PBEsol gives MgSc2Au4In (No. 166) a unit cell volume (hexagonal axes) of 440.5 Å³ and a number of atoms in the cell of 24. HISS gives Li2AuIn (No. 216) a unit cell volume of 272.7 Å³, a number of formula units Z of 4 and a volume per atom of 17.04 Å³. r2SCAN gives YThZn17 (R3m) a unit cell volume (hexagonal axes, Z = 3) of 895.5 Å³. PBE gives TaNiSi (P-62m) a unit cell volume (Z = 3) of 122.7 Å³ and a volume per atom of 13.63 Å³. HSE06 predicts that SrHgAs (No. 187) has a unit cell volume (3 atoms) of 82.87 Å³. SCAN predicts that Au2Ge (No. 225) has a unit cell volume of 223.9 Å³, a number of formula units Z of 4 and a volume per atom of 18.66 Å³. PBEsol predicts that B2 HfCo (remark: not the ground state) has a unit cell volume (Z = 1) of 30.46 Å³. optB88-vdW predicts that Ca2RhPt3 (No. 166) has a unit cell volume (hexagonal axes) of 337.4 Å³, a number of atoms in the cell of 18 and a volume per atom of 18.75 Å³. rVV10 predicts that 1T-CrSe2 has a unit cell volume (Z = 1) of 62.58 Å³. MACE-MPA-0 (machine-learned potential) predicts that NaBeN (No. 194) has a unit cell volume (Z = 2) of 63.55 Å³. rev-vdW-DF2 gives Fe2PtPdNi2 (P4/mmm) a unit cell volume (6 atoms) of 75.83 Å³ and a volume per atom of 12.64 Å³. LDA gives MgSnSbBi (No. 160) a unit cell volume (hexagonal axes, Z = 3) of 414.9 Å³. PBE+D3 gives AgH4GaO4 (P2/m) a unit cell volume (10 atoms) of 94.16 Å³. r2SCAN predicts that Ba2Pt4ZnGe3 (No. 115) has a unit cell volume (10 atoms) of 208.0 Å³. r2SCAN+rVV10 gives TlBiS3 (No. 62) a unit cell volume of 508.0 Å³, a number of atoms in the cell of 20 and a volume per atom of 25.40 Å³. rVV10 predicts that TiMo2S5Se (Cm) has a unit cell volume of 345.3 Å³ and a number of formula units Z of 2.